| compound | functional | remark | result |
|---|---|---|---|
| anatase-type TaNO | r²SCAN | - | lowest zone-center optical phonon frequency (negative if imaginary) 99.46 cm-1; lattice thermal conductivity at 300 K, averaged over x, y and z 13.39 W m⁻¹ K⁻¹; κL (⊥ c, 300 K) 16.63 W m⁻¹ K⁻¹; directionally averaged lattice thermal conductivity at 300 K without isotope scattering 13.40 W m⁻¹ K⁻¹ |
| Dy (10-10) (P63/mmc) on a BaTe (100) (Fm-3m) substrate | r2SCAN+rVV10 | this method failed a lab check: work of separation | work of separation 0.852 J m-2 |